{"compound": "Hg4MgSTe4", "space_group": "I-4m2, #119", "system": "(100) surface, 6.8 Å film", "method": "GGA-PBEsol", "surface energy [J/m²]": 0.2}